Computed values

Compound	Symmetry	System	Method	Mean isomer shift δ with respect to CaSnO<sub>3</sub> or SnO<sub>2</sub> [mm/s]
Nb<sub>10</sub>Ga<sub>3</sub>Sn<sub>3</sub> intermetallic	Fmm2, orthorhombic	119Sn Mössbauer resonance	r2SCAN	1.56
Sr<sub>2</sub>NiSn<sub>6</sub> intermetallic	Amm2, orthorhombic	119Sn Mössbauer resonance	r2SCAN	2.15
Mg<sub>2</sub>IrSn<sub>2</sub> intermetallic	C2/m, monoclinic	119Sn Mössbauer resonance	r2SCAN	1.90
lanthanum cobalt tin sulfide La<sub>6</sub>CoSn<sub>2</sub>S<sub>14</sub>	P3, trigonal	119Sn Mössbauer resonance	r2SCAN	1.31
tin	P6<sub>3</sub>/mmc, hexagonal	119Sn Mössbauer resonance	r2SCAN	2.95
YZr<sub>6</sub>Sn<sub>4</sub> intermetallic	R-3m, rhombohedral	119Sn Mössbauer resonance	r2SCAN	1.72
Sr<sub>3</sub>Au<sub>2</sub>Sn<sub>3</sub> intermetallic	Cmcm, orthorhombic	119Sn Mössbauer resonance	r2SCAN	2.00
TiIrSn intermetallic	Cm, monoclinic	119Sn Mössbauer resonance	r2SCAN	1.51
magnesium tin bromide MgSn<sub>3</sub>Br<sub>8</sub>	C222, orthorhombic	119Sn Mössbauer resonance	r2SCAN+rVV10	4.17
GdCu<sub>2</sub>Sn<sub>2</sub> intermetallic	P4/nmm, tetragonal	119Sn Mössbauer resonance	r2SCAN	1.77
SrRuSn<sub>2</sub> intermetallic	P2<sub>1</sub>/m, monoclinic	119Sn Mössbauer resonance	r2SCAN	1.89
Sr<sub>2</sub>Ag<sub>5</sub>Sn<sub>3</sub> intermetallic	Ibam, orthorhombic	119Sn Mössbauer resonance	r2SCAN	1.94
Ca<sub>3</sub>Cu<sub>2</sub>Sn<sub>3</sub> intermetallic	Cmcm, orthorhombic	119Sn Mössbauer resonance	r2SCAN	1.91
Sn4SbAsTe2	P2/m	119Sn Mössbauer spectrum	r2SCAN+rVV10	2.91
SrPd<sub>2</sub>Sn<sub>2</sub> intermetallic	P2<sub>1</sub>/m, monoclinic	119Sn Mössbauer resonance	r2SCAN	1.86
hafnium zirconium tin nitride HfZr<sub>3</sub>Sn<sub>2</sub>N<sub>2</sub>	P3m1, trigonal	119Sn Mössbauer resonance	r2SCAN	1.99